According to r²SCAN+rVV10, Rb3CeBi2Se6 [C2/m, No. 12] has a net magnetic moment μ of 0.1 μB per atom. At the LDA+U level, NaCoF6 [R-3] (on the lattice of NaIrF6) shows a net magnetic moment μ of 0.5 μB per atom. According to DFT (r2SCAN), cesium peroxide [#71] has a net magnetic moment μ of 0.0 μB per atom. According to DFT (r2SCAN), AlCr$_{2}$TiN$_{4}$ [#74] has a net magnetic moment μ of 0.3 μB per atom. At the DFT (r2SCAN) level, Na$_{3}$La$_{2}$TiS$_{6}$ [#12] shows a net magnetic moment μ of 0.0 μB per atom. At the HLE17 level, ErOF [P4/nmm] shows a net magnetic moment μ of 1.0 μB per atom. According to DFT (r2SCAN), Ba3Sc2ZrO9 [P-3m1] has a net magnetic moment μ of 0.1 μB per atom. According to r²SCAN+rVV10, AuNb8Se20 [C2/m] has a net magnetic moment μ of 0.1 μB per atom.